DFT results

ScLa4 [R-3m]
functional: r2SCAN meta-GGA
mean atomic volume: 35.3 Å^3/atom

Au4Zn2Sn3 [C2/m]
functional: r2SCAN meta-GGA
unscreened Drude plasma energy: 5.82 eV
minimum principal-axis bare plasma energy ħω_p,min: 4.69 eV
lowest plasmon energy: 12.10 eV
−ε1/ε2 at 633 nm: 0.88
solar-weighted absorptance of an optically thick sample: 24 %
T_lum (film thickness 10 nm): 17 %

GaTi2Ge3 [Amm2], +2.4% biaxial strain in the (001) plane
functional: AM05
mean atomic volume: 16.1 Å^3/atom

Ga4AuLa5 [P4/mmm]
functional: r2SCAN meta-GGA
plasma frequency ωp: 3.06 eV
Fermi velocity vF (rms): 3.64 ×10⁵ m/s
interconnect figure of merit ρλ: 23.5 ×10⁻¹⁶ Ω m²
lowest plasma frequency ωp: 2.33 eV
largest intraband plasma frequency: 3.37 eV
resistivity–mean free path product along the best axis: 20.4 ×10⁻¹⁶ Ω m²

FeTl2F5 [P4/mmm]
functional: r2SCAN+U
mean atomic volume: 19.0 Å^3/atom

Mg3WN4 [Pmn21], Mg on W's site
functional: r2SCAN with HSE06 band edges
emission bandwidth at 300 K for hole capture by a center of charge -2: 0.44 eV

Sn(100) on NiSi2(111) (fluorite structure)
functional: r2SCAN+rVV10
work of separation (WoS): 1.34 J m-2
adhesion energy Wad (capped at twice the metal's surface energy): 1.19 J m-2
wetting angle: 0 deg
interfacial separation: 2.36 Å

TiNi5Cu2 [I4/mmm], -0.8% biaxial strain in the (001) plane
functional: r2SCAN meta-GGA
energy relative to the unstrained structure: 0.898 meV atom⁻¹
average in-plane normal stress (+ tensile, − compressive): -1.457 GPa

C16H32CuN14O6 [P-1]
functional: r2SCAN+rVV10
energy above the convex hull: 162 meV atom⁻¹
E_coh per atom: 4.44 eV/atom
ρ_calc: 1.60 g/cm³

Cd4S3Se [Pc]
functional: DFT (PBEsol)
ΔEf: -0.60 eV/atom

Ni4Pt2FeMn [C222]
functional: AM05
remark: doubtful: it includes the strain energy of another functional's geometry
mixing enthalpy with respect to I-4m2 FePtNi2 and I-4m2 MnPtNi2: -4.245 meV atom⁻¹

InPd5As [P4/mmm], electron transport
functional: r2SCAN + SOC
remark: The undoped crystal's own electrons and holes change the coefficient by 10 μV/K or more up to 10²¹ per cm³ at 300 K, up to 10²¹ at 600 K and up to 10²¹ at 900 K, and the second set's often at heavier doping and lower temperature too. Those values hang on the overlap, and on giving electrons and holes the same relaxation time. r2SCAN can close a real gap
thermoelectric power at 900 K and a carrier density of 1e+18 cm⁻³: 0 μV/K
thermoelectric power at 900 K and a carrier density of 1e+19 cm⁻³: 0 μV/K
thermoelectric power at 900 K and a carrier density of 1e+20 cm⁻³: -1 μV/K
thermoelectric power at 900 K and a carrier density of 1e+21 cm⁻³: -11 μV/K

Re2ScO6 [P2_1/c], (100) slab, half a layer of O termination above O and Re
functional: r2SCAN meta-GGA
work function Φ: 6.17 eV

CrMnRuSb [F-43m]
functional: r2SCAN meta-GGA
total magnetic moment per atom: 0.41 μB per atom

InPSe3S [P1], electrons
functional: HSE06 + SOC
(PF/τ)_max (300 K): 4.9 ×10¹⁰ W/(m K² s)
(PF/τ)_max (600 K): 17 ×10¹⁰ W/(m K² s)
(PF/τ)_max (900 K): 31 ×10¹⁰ W/(m K² s)

In4Se [I4/m], (312) slab
functional: r2SCAN+rVV10
work function Φ: 4.08 eV

HoPO4 [I4_1/amd]
functional: r2SCAN meta-GGA
ratio of bulk modulus to shear modulus: 2.26
speed of longitudinal sound waves: 6.44 km s⁻¹
shear-wave speed cs: 3.40 km s⁻¹
mean acoustic wave velocity: 3.80 km s⁻¹
Debye temperature: 497 K
minimum lattice thermal conductivity: 1.4 W m-1 K-1

TaSnSbO6 [C2]
functional: DFT (PBEsol)
hole effective mass (harmonic mean over directions): 1.125 m_0
Hill-averaged shear modulus GH: 68.31 GPa
VRH Young's modulus: 169.9 GPa
maximum phonon frequency at Γ (simulation cell): 860.0 cm-1
mixing enthalpy with respect to C2/c SnSb2O6 and C2/c SnTa2O6: -11.49 meV atom⁻¹
Hill-averaged Poisson ratio: 0.244

Mg3Te2Se [Cc]
functional: r2SCAN+rVV10
ΔEf: -1.16 eV/atom

MnLi2I5 [Cm]
functional: HSEsol
calculated largest spacing between adjacent energy levels near the Fermi level: 1.810 eV
calculated E_gap (HOMO-LUMO): 0.356 eV
maximum local spin moment: 4.164 Bohr magnetons

RhCoBaGe2 [I-4m2]
functional: vdW-DF3-opt1
mean atomic volume: 19.9 Å^3/atom

C14H10Cl2N2 [P21/c]
functional: r2SCAN+rVV10
effective mass of holes at 3° to the bc-plane normal: 3.5 m_0
hole eff. mass (b direction): 18 m_0
hole effective mass at 3° from the c axis: 20 m_0

YCuIn [P63/mmc]
functional: DFT (PBEsol)
minimum optical phonon frequency ω_min at the Γ point (imaginary modes negative): 33.06 cm-1

PtTe [R-3m]
functional: OFR2
cell length a: 3.954 Å
c-axis length: 20.267 Å
lab value: a = 3.963, c = 19.983 Å (ZrCl type, monoclinic structure described in idealised rhombohedral symmetry, hexagonal axes)

RbBS2 [R-3c]
functional: HSE06 hybrid DFT
calculated smallest direct gap: 3.83 eV
calculated energy gap including spin-orbit interaction: 3.83 eV

CrAl2Ac3O9 [P-3m1]
functional: r2SCAN+U
energy above the convex hull: 0.0 meV atom⁻¹
ρ_calc: 8.77 g/cm³
formation enthalpy with spin-orbit coupling: -3.518 eV/atom

SnZnZr6 [Pm-3], (110) slab, half a layer of ZnSn termination above 2 Zr
functional: r2SCAN meta-GGA
displacement of surface zinc atoms away from the middle of the slab: -0.40 Å
displacement of surface tin atoms away from the middle of the slab: -0.09 Å

hexagonal La2O3, strontium–aluminum defect pair (Sr_La–Al_La)
functional: HSE06 hybrid DFT
remark: the host may rearrange around Al_La–Sr_La(+1)
M_tot (q = +1): 2 Bohr magnetons

Ga3PtY3Ge2 [P-62m]
functional: r2SCAN meta-GGA
NN Pt–Ga separation: 2.67 Å
NN Ga–Ge separation: 2.75 Å
NN Y–Pt separation: 2.89 Å

TiZr4HfSi4 [P4/m], (110) slab, Zr termination above HfTi and, on the other side, Si termination above Zr2Si2
functional: r2SCAN meta-GGA
averaged surface energy E_surf: 2.30 J m-2
azimuthally averaged mean surface stress (tensile > 0): 1.8 N/m

Zr3Cu4Zn4 [C2/m]
functional: r2SCAN meta-GGA
mean atomic volume: 15.5 Å^3/atom

C3H6NNaO4 [P21/c]
functional: r2SCAN+rVV10
C44: 8.5 GPa
C55: 6.7 GPa
C66: 18.9 GPa
C15: -1.1 GPa
C25: 0.0 GPa
C35: -0.1 GPa